Calculated properties

DFT (r2SCAN) predicts that hexagonal Ge3 Pd6 Sr2 (P-62m, no. 189) has a density of states at the Fermi level of 0.38 per eV per atom. DFT (r2SCAN) gives rhombohedral Al2 Ga1 Sc4 Zn1 (R-3m, no. 166) a density of states at the Fermi level of 0.42 per eV per atom. DFT (r2SCAN) predicts that tetragonal Ag4 Nb1 Zn5 (P4/mmm, no. 123) has a density of states at the Fermi level of 0.30 per eV per atom. DFT (r2SCAN) predicts that orthorhombic Mg1 Si1 (Cmcm, no. 63) has a density of states at the Fermi level of 0.28 per eV per atom. DFT (r2SCAN) predicts that tetragonal Cu4 Rb1 S3 (P4/mmm, no. 123) has a density of states at the Fermi level of 0.46 per eV per atom. DFT (r2SCAN) predicts that tetragonal As1 Ca1 Ni4 P2 (P4/mmm, no. 123) has a density of states at the Fermi level of 0.57 per eV per atom. DFT (r2SCAN) gives hexagonal Co3 Ge1 Y2 (P6_3/mmc, no. 194) a density of states at the Fermi level of 0.47 per eV per atom. DFT (r2SCAN) predicts that monoclinic Ga1 Ti4 Zn5 (C2/m, no. 12) has a density of states at the Fermi level of 0.41 per eV per atom.